First-principles data

| crystal | space group | theory | result |
|---|---|---|---|
| intermetallic Y$_{2}$PtIn$_{8}$ | P4/mmm, tetragonal | DFT (r2SCAN) | n(Y 4d) per atom summed over filled states 2.4; occupied Y 4d band center relative to the Fermi level -2.41 eV; n(Pt 5d) per atom summed over filled states 9.0; occupied Pt 5d band center relative to the Fermi level -3.94 eV; n(In 5s) per atom summed over filled states 1.1; occupied In 5s band center relative to the Fermi level -5.82 eV |
| bismuth scandium sulfide (BiScS$_{3}$) | P2$_{1}$/m, monoclinic | r2SCAN+rVV10 | n(Bi 6s) per atom summed over filled states 2.0; DOS-weighted average of E − E$_{VBM}$ over occupied Bi 6s states -10.03 eV; n(Bi 6p) per atom summed over filled states 2.2; n(Sc 3d) per atom summed over filled states 1.6; n(S 3p) per atom summed over filled states 4.7; DOS-weighted average of E − E$_{VBM}$ over occupied S 3p states -2.30 eV |
| Ca6In5Al | Cmmm | DFT (r2SCAN) | n(In 5s) per atom summed over filled states 1.6; occupied In 5s band center relative to the Fermi level -5.31 eV; n(In 5p) per atom summed over filled states 2.7; occupied In 5p band center relative to the Fermi level -1.60 eV; n(Al 3p) per atom summed over filled states 2.7; occupied Al 3p band center relative to the Fermi level -1.50 eV |
| C$_{26}$H$_{37}$ClO$_{6}$SSi | P1, triclinic | r2SCAN+rVV10 | n(H 1s) per atom summed over filled states 0.7; DOS-weighted average of E − E$_{VBM}$ over occupied H 1s states -5.03 eV; n(Si 3p) per atom summed over filled states 1.5; DOS-weighted average of E − E$_{VBM}$ over occupied Si 3p states -3.37 eV; n(C 2p) per atom summed over filled states 2.9; DOS-weighted average of E − E$_{VBM}$ over occupied C 2p states -4.74 eV |
| YZr4Rh5 | P4/mmm | DFT (r2SCAN) | n(Y 4d) per atom summed over filled states 2.0; occupied Y 4d band center relative to the Fermi level -2.36 eV; n(Zr 4d) per atom summed over filled states 2.9; occupied Zr 4d band center relative to the Fermi level -3.11 eV; n(Rh 4d) per atom summed over filled states 8.3; occupied Rh 4d band center relative to the Fermi level -3.12 eV |
| CaLa4Y15 | P4/mmm | DFT (r2SCAN) | n(La 5d) per atom summed over filled states 2.6; occupied La 5d band center relative to the Fermi level -1.02 eV; n(La 4f) per atom summed over filled states 0.1; occupied La 4f band center relative to the Fermi level -0.59 eV; n(Y 4d) per atom summed over filled states 2.0; occupied Y 4d band center relative to the Fermi level -0.91 eV |
| intermetallic Ca$_{2}$CuZn$_{6}$ | P-3m1, trigonal | DFT (r2SCAN) | n(Cu 3d) per atom summed over filled states 9.8; occupied Cu 3d band center relative to the Fermi level -3.07 eV; n(Zn 3d) per atom summed over filled states 10; occupied Zn 3d band center relative to the Fermi level -7.50 eV |
| barium yttrium fluoride (Ba$_{3}$Y$_{2}$F$_{12}$) | P4/mbm, tetragonal | DFT (r2SCAN) | n(Ba 5p) per atom summed over filled states 5.9; DOS-weighted average of E − E$_{VBM}$ over occupied Ba 5p states -8.47 eV; n(Y 4d) per atom summed over filled states 1.0; DOS-weighted average of E − E$_{VBM}$ over occupied Y 4d states -2.06 eV; n(F 2p) per atom summed over filled states 5.7; DOS-weighted average of E − E$_{VBM}$ over occupied F 2p states -1.26 eV |
| C$_{14}$H$_{10}$N$_{4}$O$_{4}$ | P-1, triclinic | r2SCAN+rVV10 | n(C 2p) per atom summed over filled states 2.6; DOS-weighted average of E − E$_{VBM}$ over occupied C 2p states -5.19 eV; n(H 1s) per atom summed over filled states 0.6; DOS-weighted average of E − E$_{VBM}$ over occupied H 1s states -6.13 eV; n(O 2p) per atom summed over filled states 4.7; DOS-weighted average of E − E$_{VBM}$ over occupied O 2p states -3.57 eV |
| PbPdTeO6 | P-31c | DFT (r2SCAN) | n(Pb 6s) per atom summed over filled states 1.9; DOS-weighted average of E − E$_{VBM}$ over occupied Pb 6s states -5.19 eV; n(Pb 6p) per atom summed over filled states 0.8; DOS-weighted average of E − E$_{VBM}$ over occupied Pb 6p states -3.66 eV; n(Pd 4d) per atom summed over filled states 7.9; DOS-weighted average of E − E$_{VBM}$ over occupied Pd 4d states -3.81 eV |
| Co$_{3}$S$_{2}$Se$_{2}$ | C2/m, monoclinic | DFT (r2SCAN) | n(Co 3d) per atom summed over filled states 7.7; occupied Co 3d band center relative to the Fermi level -2.43 eV; n(Se 4p) per atom summed over filled states 4.5; occupied Se 4p band center relative to the Fermi level -4.12 eV; n(S 3p) per atom summed over filled states 4.5; occupied S 3p band center relative to the Fermi level -4.51 eV |
| intermetallic YGa$_{5}$Al | P4/mmm, tetragonal | DFT (r2SCAN) | n(Al 3p) per atom summed over filled states 2.1; occupied Al 3p band center relative to the Fermi level -5.22 eV |
| lithium rhodium oxide (Li$_{8}$RhO$_{6}$) | R-3, rhombohedral | DFT (r2SCAN) | n(Rh 4d) per atom summed over filled states 7.0; DOS-weighted average of E − E$_{VBM}$ over occupied Rh 4d states -3.36 eV; n(O 2p) per atom summed over filled states 5.3; DOS-weighted average of E − E$_{VBM}$ over occupied O 2p states -2.94 eV |
| sodium silver protactinium bromide (Na$_{2}$AgPaBr$_{8}$) | P2/m, monoclinic | r2SCAN+rVV10 | n(Ag 4d) per atom summed over filled states 9.9; DOS-weighted average of E − E$_{VBM}$ over occupied Ag 4d states -2.11 eV; n(Pa 6d) per atom summed over filled states 2.6; n(Pa 5f) per atom summed over filled states 1.6; DOS-weighted average of E − E$_{VBM}$ over occupied Pa 5f states -2.44 eV; n(Br 4p) per atom summed over filled states 5.3 |
| sodium thorium plutonium selenide (Na$_{3}$ThPu$_{2}$Se$_{6}$) | C2/m, monoclinic | r2SCAN+rVV10 | n(Th 6d) per atom summed over filled states 2.3; n(Th 5f) per atom summed over filled states 0.6; occupied Th 5f band center relative to the Fermi level -3.10 eV; n(Pu 6d) per atom summed over filled states 1.9; n(Pu 5f) per atom summed over filled states 5.6; occupied Pu 5f band center relative to the Fermi level -0.91 eV |
| AsCa$_{2}$GePt$_{6}$ | Pmmn, orthorhombic | DFT (r2SCAN) | n(As 4s) per atom summed over filled states 1.6; occupied As 4s band center relative to the Fermi level -12.42 eV; n(As 4p) per atom summed over filled states 3.6; occupied As 4p band center relative to the Fermi level -4.91 eV |